Calculated properties

- tetragonal SrCu4Sn2 (I4/mcm): r2SCAN, quasi-harmonic to first order, at constant pressure, with the electrons' part, if any heat capacity at constant pressure at 300 K by r2SCAN 175.7 J/(mol K)
- LaNi12 (I4/mmm): r2SCAN, quasi-harmonic to first order, at constant pressure, with the electrons' part, if any heat capacity at constant pressure at 300 K by r2SCAN 321 J/(mol K)
- MgAl2S4 (I-4): r2SCAN, quasi-harmonic to first order, at constant pressure, with the electrons' part, if any heat capacity at constant pressure at 300 K by r2SCAN 148.4 J/(mol K)
- cubic Mo3Mn3C (Fd-3m): r2SCAN, quasi-harmonic to first order, at constant pressure, with the electrons' part, if any heat capacity at constant pressure at 300 K by r2SCAN 156.8 J/(mol K)
- Zr3Se (P42/n): r2SCAN, quasi-harmonic to first order, at constant pressure, with the electrons' part, if any heat capacity at constant pressure at 300 K by r2SCAN 98.4 J/(mol K)
- trigonal ordered Hf0.25Zr0.75N (P-3m1): r2SCAN, quasi-harmonic to first order, at constant pressure, with the electrons' part, if any heat capacity at constant pressure at 300 K by r2SCAN 39.2 J/(mol K)
- IrSi3As3 (Cm): r2SCAN, quasi-harmonic to first order, at constant pressure, with the electrons' part, if any heat capacity at constant pressure at 300 K by r2SCAN 151.9 J/(mol K)
- zircon-type GdAsO4: r2SCAN, quasi-harmonic to first order, at constant pressure, with the electrons' part, if any heat capacity at constant pressure at 300 K by r2SCAN 111.6 J/(mol K)
- LiEuSn (P-6m2): r2SCAN, quasi-harmonic to first order, at constant pressure, with the electrons' part, if any heat capacity at constant pressure at 300 K by r2SCAN 73.5 J/(mol K)
- orthorhombic Y4Ni3Zn (Pmm2): r2SCAN, quasi-harmonic to first order, at constant pressure, with the electrons' part, if any heat capacity at constant pressure at 300 K by r2SCAN 200.0 J/(mol K)
- monoclinic Ca4LuO(BO3)3 (Cm): r2SCAN, quasi-harmonic to first order, at constant pressure, with the electrons' part, if any heat capacity at constant pressure at 300 K by r2SCAN 311 J/(mol K)
- hexagonal Ti2Ge (P63/mmc): r2SCAN+rVV10, quasi-harmonic to first order, at constant pressure, with the electrons' part, if any heat capacity at constant pressure at 300 K by r2SCAN 69.9 J/(mol K)
- trigonal Sc3SeS2 (P-3m1): r2SCAN, quasi-harmonic to first order, at constant pressure, with the electrons' part, if any heat capacity at constant pressure at 300 K by r2SCAN 142.8 J/(mol K)
- hexagonal CaZrO2 (P63/mmc): r2SCAN, quasi-harmonic to first order, at constant pressure, with the electrons' part, if any heat capacity at constant pressure at 300 K by r2SCAN 82.0 J/(mol K)
- orthorhombic HfCu3 (Pmmn): r2SCAN, quasi-harmonic to first order, at constant pressure, with the electrons' part, if any heat capacity at constant pressure at 300 K by r2SCAN 98.8 J/(mol K)
- LiAgO (I4/mmm): r2SCAN, quasi-harmonic to first order, at constant pressure, with the electrons' part, if any heat capacity at constant pressure at 300 K by r2SCAN 61.5 J/(mol K)
- orthorhombic GdScO3: r2SCAN, quasi-harmonic to first order, at constant pressure, with the electrons' part, if any heat capacity at constant pressure at 300 K by r2SCAN 101.0 J/(mol K)
- Lu2IrGe2 (C2/m): r2SCAN, quasi-harmonic to first order, at constant pressure, with the electrons' part, if any heat capacity at constant pressure at 300 K by r2SCAN 123.0 J/(mol K)
- orthorhombic TmCoC2 (Amm2): r2SCAN, quasi-harmonic to first order, at constant pressure, with the electrons' part, if any heat capacity at constant pressure at 300 K by r2SCAN 75.2 J/(mol K)
- rhombohedral PuB2C (R-3m): r2SCAN, quasi-harmonic to first order, at constant pressure, with the electrons' part, if any heat capacity at constant pressure at 300 K by r2SCAN 68.4 J/(mol K)
- LuMoO4 (P-1): r2SCAN, quasi-harmonic to first order, at constant pressure, with the electrons' part, if any heat capacity at constant pressure at 300 K by r2SCAN 113.4 J/(mol K)
- Lu2S3 (R-3c): r2SCAN, quasi-harmonic to first order, at constant pressure, with the electrons' part, if any heat capacity at constant pressure at 300 K by r2SCAN 116.5 J/(mol K)
- hexagonal LaRhSn (P-62m): r2SCAN, quasi-harmonic to first order, at constant pressure, with the electrons' part, if any heat capacity at constant pressure at 300 K by r2SCAN 76.2 J/(mol K)
- hexagonal Hf8Ti3Ta5Al12 (P6mm): r2SCAN, quasi-harmonic to first order, at constant pressure, with the electrons' part, if any heat capacity at constant pressure at 300 K by r2SCAN 650 J/(mol K)
- cubic Cu4ZnSn (F-43m): r2SCAN, quasi-harmonic to first order, at constant pressure, with the electrons' part, if any heat capacity at constant pressure at 300 K by r2SCAN 152.4 J/(mol K)
- orthorhombic CaNi2Al (Pmma): r2SCAN, quasi-harmonic to first order, at constant pressure, with the electrons' part, if any heat capacity at constant pressure at 300 K by r2SCAN 95.6 J/(mol K)
- trigonal MnCo3Ge2 (P-3m1): r2SCAN, quasi-harmonic to first order, at constant pressure, with the electrons' part, if any heat capacity at constant pressure at 300 K by r2SCAN 142.8 J/(mol K)
- tetragonal AgIn3As2S2 (P-4m2): r2SCAN+rVV10, quasi-harmonic to first order, at constant pressure, with the electrons' part, if any heat capacity at constant pressure at 300 K by r2SCAN 188.0 J/(mol K)
- Zr2Ni2Cu5 (C2/m): r2SCAN, quasi-harmonic to first order, at constant pressure, with the electrons' part, if any heat capacity at constant pressure at 300 K by r2SCAN 218.7 J/(mol K)
- L12 LaPd3 (Pm-3m): r2SCAN, quasi-harmonic to first order, at constant pressure, with the electrons' part, if any heat capacity at constant pressure at 300 K by r2SCAN 101.2 J/(mol K)
- LiNbO3-type PbZnO3: r2SCAN, quasi-harmonic to first order, at constant pressure, with the electrons' part, if any heat capacity at constant pressure at 300 K by r2SCAN 104.5 J/(mol K)